Calculated properties

Ba₂NH (R3̄m, No. 166), carbon-for-nitrogen substitution (C_N) by HSE (remark: further charges may be stable) → transition level above valence band (+2/+1) 1.49 eV, transition level below conduction band (+2/+1) 0.50 eV, transition level above valence band (+1/-1) 1.60 eV, transition level below conduction band (+1/-1) 0.38 eV
wolframite-type MgMoO₄, molybdenum interstitial (Moᵢ) by HSE (remark: further charges may be stable) → transition level above valence band (+6/+5) 1.06 eV, transition level below conduction band (+6/+5) 2.88 eV, transition level above valence band (+4/+2) 1.90 eV, transition level below conduction band (+4/+2) 2.05 eV
2H-MoS2 (P63/mmc), P on S's site next to Ta on Mo's site by r²SCAN → transition level above valence band (0/-1) 0.07 eV, transition level above valence band (-1/-2) 0.40 eV
brownmillerite Sr₂ScGaO₅, gallium vacancy defect (Vac_Ga) by r²SCAN with HSE06 band edges (remark: further charges may be stable) → transition level above valence band (0/-2) 1.61 eV, transition level below conduction band (0/-2) 2.89 eV, transition level above valence band (-2/-3) 1.91 eV, transition level below conduction band (-2/-3) 2.60 eV
K-phase YSiO2N (C2/c), O on N's site, site 8f at 0.1 0.34 0.12 by r²SCAN with HSE06 band edges (remark: By its imaginary polar vibration the perfect crystal would distort at 0 K, and these numbers are for the undistorted form) → transition level above valence band (+1/-1) 4.62 eV, transition level below conduction band (+1/-1) 1.15 eV
MgCd₃O₄ (Pmmm, No. 47), aluminum-for-magnesium substitution (Al_Mg) by HSE (remark: further charges may be stable) → transition level above valence band (+1/0) 1.29 eV, transition level below conduction band (+1/0) 0.00 eV
monoclinic ZrO2 (P21/c), C on O's site, site 4e at 0.43 0.17 0.66 by r²SCAN with HSE06 band edges (remark: further charges may be stable) → transition level above valence band (-1/-2) 3.34 eV, transition level below conduction band (-1/-2) 1.87 eV
rhombohedral AgBiSe₂, bismuth on the silver site (Bi_Ag) by DD-RSH-CAM (remark: further charges may be stable) → transition level above valence band (+2/+1) 0.68 eV, transition level below conduction band (+2/+1) 0.00 eV, transition level above valence band (+1/0) 0.68 eV, transition level below conduction band (+1/0) 0.00 eV
Cu2ZnSiS4 (Pc), Cu vacancy, site 2a at 0 0.15 0 by r²SCAN with HSE06 band edges → transition level above valence band (0/-1) 0.17 eV, transition level below conduction band (0/-1) 2.88 eV
AgAl3As2Te2 (P-4m2), Ni on Al's site, site 1d at 0 0 0.5 by r²SCAN+rVV10 with HSE06 band edges (remark: further charges may be stable) → transition level above valence band (-1/-2) 1.15 eV, transition level below conduction band (-1/-2) 0.38 eV
barytocalcite BaCa(CO₃)₂, barium vacancy defect (Vac_Ba) by r²SCAN with HSE06 band edges (remark: further charges may be stable) → transition level above valence band (-1/-2) 2.14 eV, transition level below conduction band (-1/-2) 4.58 eV
tetragonal SrHfO3 (I4/mcm), Nb on Hf's site by HSE (remark: The perfect crystal gains by a distortion that a defect or a carrier set off in another calculation, so it is probably unstable at 0 K, and these numbers are for the undistorted form) → transition level above valence band (+1/0) 4.13 eV, transition level below conduction band (+1/0) 1.59 eV, transition level above valence band (0/-1) 4.70 eV, transition level below conduction band (0/-1) 1.02 eV, transition level above valence band (-1/-2) 5.37 eV, transition level below conduction band (-1/-2) 0.36 eV
amorphous Si–N (42.9 at.% Si and 57.1 at.% N), tin-for-silicon substitution (Sn_Si), site-averaged by HSE (remark: this method failed its lab check in oxides; a learned potential made the glass) → transition level above valence band (0/-1) 2.75 eV, transition level below conduction band (0/-1) 1.45 eV, transition level above valence band (-1/-2) 2.43 eV, transition level below conduction band (-1/-2) 1.78 eV, transition level above valence band (0/-2) 2.59 eV, transition level below conduction band (0/-2) 1.62 eV
amorphous La₀.₂Al₀.₂O₀.₆, zirconium-for-lanthanum substitution (Zr_La), site-averaged by r²SCAN (remark: the same calculation in HSE06 failed its lab check; a learned potential made the glass) → transition level above valence band (+1/0) 3.67 eV, transition level above valence band (0/-1) 3.99 eV, transition level above valence band (+1/-1) 3.83 eV
HgCdTe2 (Pmn21), Li on Cd's site by r²SCAN+rVV10 with HSE06 band edges → transition level above valence band (0/-1) 0.04 eV, transition level below conduction band (0/-1) 0.68 eV
cubic Y₂O₃, calcium-nitrogen pair (Ca_Y–N_O) by PBE0 (remark: the host may rearrange around Ca_Y–N_O(+5); Ca_Y–N_O(+5) may not be converged) → transition level above valence band (+5/+3) 0.64 eV
CrO₃ (Ama2, No. 40), oxygen vacancy defect (Vac_O), Wyckoff 4b, (x, y, z) = (0.25, 0.28, 0.13) by HSE (remark: further charges may be stable) → transition level above valence band (+2/+1) 0.84 eV, transition level below conduction band (+2/+1) 2.58 eV
TiGeO₄ (P2₁/c, No. 14), chromium-for-titanium substitution (Cr_Ti) by HSE → transition level above valence band (+1/0) 0.30 eV, transition level below conduction band (+1/0) 2.92 eV, transition level above valence band (0/-1) 1.14 eV, transition level below conduction band (0/-1) 2.08 eV
β-Ga₂O₃, zinc-gallium pair (Zn_Ga–Gaᵢ) by PBE0 (remark: at or just beyond a band edge in HSE06) → transition level above valence band (+2/0) 4.69 eV, transition level below conduction band (+2/0) 0.21 eV
Zn₂GeSiN₄ (P2₁, No. 4), germanium on the zinc site (Ge_Zn), Wyck. 2a, frac. coords. 0.41 0.5 0.88 by HSE (remark: further charges may be stable) → transition level above valence band (+2/0) 3.33 eV, transition level below conduction band (+2/0) 0.83 eV
Y₂ZnSe₄ spinel, yttrium on the zinc site (Y_Zn) by DD-RSH-CAM → transition level above valence band (+1/0) 1.42 eV, transition level below conduction band (+1/0) 0.01 eV
zinkosite (ZnSO₄), fluorine-for-oxygen substitution (F_O), on the 4c site with fractional coordinates (0.13, 0.25, 0.77) by HSE (remark: By its imaginary polar vibration the perfect crystal would distort at 0 K, and these numbers are for the undistorted form) → transition level above valence band (+1/-1) 3.52 eV, transition level below conduction band (+1/-1) 2.71 eV
AgMg2GaTe4 (I-42m), Ga vacancy by HSE → transition level above valence band (0/-2) 1.18 eV, transition level below conduction band (0/-2) 1.00 eV, transition level above valence band (-2/-3) 1.58 eV, transition level below conduction band (-2/-3) 0.59 eV
CuHgSeBr (Pmma, No. 51), hydrogen interstitial (Hᵢ) by HSE → transition level above valence band (+1/0) 0.64 eV, transition level below conduction band (+1/0) 1.17 eV, transition level above valence band (0/-1) 1.12 eV, transition level below conduction band (0/-1) 0.70 eV
Sr2ZnBiP (P21/m), C on Bi's site by HSE → transition level above valence band (0/-1) 0.00 eV, transition level below conduction band (0/-1) 0.84 eV
CdZnTe₂ (Cm, No. 8), hydrogen interstitial (Hᵢ) by HSE → transition level above valence band (+1/-1) 1.07 eV, transition level below conduction band (+1/-1) 0.76 eV
Hg₂ZnTe₃ (Cc, No. 9), lithium-for-zinc substitution (Li_Zn) by DD-RSH-CAM → transition level above valence band (0/-1) 0.01 eV, transition level below conduction band (0/-1) 0.87 eV
LaZnPO (P4/nmm, No. 129), zinc vacancy defect (Vac_Zn) by r²SCAN with HSE06 band edges (remark: further charges may be stable) → transition level above valence band (+2/0) 0.07 eV, transition level below conduction band (+2/0) 1.36 eV, transition level above valence band (0/-2) 0.25 eV, transition level below conduction band (0/-2) 1.18 eV
HfZrO₄ (Pc, No. 7), scandium-tungsten pair (Sc_Hf–W_Hf), chemically ordered alloy by r²SCAN → transition level above valence band (+2/+1) -0.16 eV, transition level above valence band (+1/0) 2.65 eV, transition level above valence band (0/-1) 2.96 eV, transition level above valence band (-1/-2) 4.11 eV
Zn₃BeO₄ (Pmn2₁, No. 31), aluminum-for-zinc substitution (Al_Zn), Wyckoff 4b, (x, y, z) = (0.25, 0.33, 0.5) by DD-RSH-CAM → transition level above valence band (+1/0) 5.02 eV, transition level below conduction band (+1/0) 0.06 eV
SrCrO4 (I41/a), P on Cr's site by HSE (remark: further charges may be stable) → transition level above valence band (0/-1) 1.36 eV, transition level below conduction band (0/-1) 2.49 eV
zinc-blende AlP (F4̄3m, No. 216), oxygen-for-phosphorus substitution (O_P) by r²SCAN with HSE06 band edges → transition level above valence band (0/-1) 2.14 eV, transition level below conduction band (0/-1) 0.15 eV